First-principles data

silver aluminum sulfide AgAlS$_{2}$ in P3m1 by r²SCAN+D3(BJ) -> cell volume V (Z = 1) 72.06 Å³
barium magnesium fluoride Ba$_{2}$MgF$_{6}$ in I4/mmm by DFT-HSE06 -> unit cell volume 270.2 Å³, number of atoms in the cell 18, volume per atom 15.01 Å³
lithium oxide Li$_{2}$O in Fm$\bar{3}$m by DFT-PBEsol -> volume of the unit cell (Z = 4) 96.24 Å³, volume per atom 8.020 Å³
Sc$_{2}$PdCu intermetallic in P4/mmm by WC -> unit-cell volume 68.28 Å³, number of atoms in the cell 4
Sc$_{2}$Al$_{2}$As$_{3}$N in I4/mmm by DFT-PBEsol -> volume of the conventional unit cell 275.3 Å³, number of atoms in the cell 16, volume per atom 17.21 Å³
KLiS in P63/mmc by DFT-r2SCAN -> conventional cell volume (6 atoms) 136.4 Å³, volume per atom 22.74 Å³
magnesium platinum aluminum silicide Mg$_{3}$PtAl$_{3}$Si$_{2}$ in P$\bar{6}$2m by DFT-PBEsol -> unit cell volume (Z = 1) 153.6 Å³
Mo6SbS8 in R-3 by DFT (LDA) -> volume of the conventional unit cell (hexagonal axes) 785.4 Å³, number of formula units Z 3
yttrium indium scandium nitride YInSc$_{5}$N$_{7}$ in Cm by DFT-PBE -> cell volume V (Z = 2) 343.4 Å³
Eu2Zn11Ga6 in R-3m by PBE+U -> unit-cell volume (hexagonal axes) 1025 Å³, number of atoms in the cell 57
cobalt nickel silicide CoNiSi$_{2}$ in Pmn2$_{1}$ by PET-OMat-S (machine-learned potential) -> cell volume V 95.43 Å³, number of formula units Z 2
TlTaF6 in R-3 by DFT-r2SCAN -> conventional cell volume (hexagonal axes, Z = 3) 467.3 Å³